First-principles data

According to DFT-r2SCAN, ScGa3N4 [Cm] has an energy above the hull (EAH) of 135 meV atom⁻¹, an energy of cohesion of 4.86 eV/atom and a D_calc of 5.31 g cm⁻³.

According to r2SCAN with HSE06 band edges, a Rh interstitial in ZnRh2Se4 [Fd-3m] (in the growth regime where the defect forms most readily) (remark: further charges may be stable) has an E_form (E_F at midgap) of 2.15 eV.

At the DFT-r2SCAN level, Fe4NiPt4 [I4/mmm] shows a ħω_p of 5.21 eV, a root-mean-square Fermi velocity of 4.27 ×10⁵ m/s, a resistivity–mean free path product (ρλ) of 11.9 ×10⁻¹⁶ Ω m², a lowest Drude plasma frequency of 5.07 eV, a maximum plasma frequency of 5.28 eV and a figure of merit ρλ along the optimal transport axis of 10.8 ×10⁻¹⁶ Ω m².

According to DFT-r2SCAN, Ta5W11 [Pm] has a volume of 16.4 Å³ per atom.

At the DFT-r2SCAN level, the (110) surface of Pd [Fm-3m] (ending in half a plane of Pd over Pd) shows a magnetization integrated within the sphere around each topmost Pd atom of 0.41 μB.

At the r2SCAN with spin–orbit coupling level, Rb3CuHg2Cl8 [P-3m1] shows an E_g (r2SCAN+SOC) of 0.59 eV.

At the r2SCAN+rVV10 level, RbK2CdCl5 [Immm] shows a minimum Cd–Cl interatomic distance of 2.52 angstrom, a minimum K–Cl interatomic distance of 3.04 angstrom and a minimum Rb–Cl interatomic distance of 3.65 angstrom.

According to G0W0 from r2SCAN, sodium thiocyanate [Pnma] has a G0W0 onset of fast impact ionisation for electrons of 9.05 eV, a theoretical E_g (G0W0, as used in the ionization rates) of 7.09 eV, a fast impact ionisation onset E_onset for holes (G₀W₀) of 14.0 eV and a hot-electron lifetime 15 eV above the conduction band edge (G0W0) of 1.11 fs.

At the DFT-r2SCAN level, Pb8Te [I4/mmm] shows an interband imaginary permittivity ε″ at 3 eV of 15 and an interband imaginary permittivity ε″ at 5 eV of 2.5.

At the DFT-r2SCAN level, ZrMoN [P4/nmm] (remark: metallic, and in good metals electrons carry most of the heat) shows an electron thermal conductivity k_e at 300 K (WF law) of 38 W/m·K, a bulk/shear modulus ratio of 1.77, a longitudinal sound velocity v_L of 7.38 km s⁻¹, a S-wave velocity V_S of 4.19 km s⁻¹, an average sound speed v_avg of 4.65 km s⁻¹, a Debye temp. of 583 K and a κ_min of 1.5 W/m·K.

At the DFT-HSE06 level, Pd8Sb2Te [C2/m] shows a theoretical bandgap of 0.00 eV.

According to r2SCAN with HSE06 band edges, C on Ga's site in wurtzite GaN [P63mc] (remark: further charges may be stable) has a (+1/0) donor level above the valence band of 3.17 eV and a (+1/0) donor level below the conduction band of 0.03 eV. Measurements on GaN (P63mc) find a defect level below the conduction band of 0.4 eV (for C, donor, tentatively Ga site).

According to DFT-r2SCAN, WC-type molybdenum phosphide (+2.4% shear, axes [11-20] and [0001]) has an electronic DOS in a window of about ±0.2 eV centered on the Fermi energy of 0.376 states/eV per atom, a Fermi velocity averaged over the Fermi surface of 6.357 10⁵ m/s, an E(ε) − E(0) of 4.465 meV atom⁻¹ and a shearing stress (τ) of 4.159 GPa.

At the DFT-r2SCAN level, Cr [Im-3m] shows a net magnetic moment μ of 0.00 μB per atom.

According to DFT-r2SCAN, RbBiO2 [C2/c] (at a temperature of 300 K) has a phonon thermal conductivity (κ_ph) of 2.0 W/m·K, an isotopically pure lattice thermal conductivity of 2.0 W/m·K, a phonon thermal conductivity κ_ph in grains of size 100 nm of 1.4 W/m·K, a lattice thermal diffusivity α_L of 1.2 mm²/s, a C_V/V of 1.70 MJ/(m³ K) and a C_v-weighted anharmonic phonon linewidth as % of frequency of 4.6.

According to DFT-r2SCAN, CoIrSi [P4/nmm] has an interband imaginary permittivity ε″ at 3 eV of 18 and an interband imaginary permittivity ε″ at 5 eV of 9.6.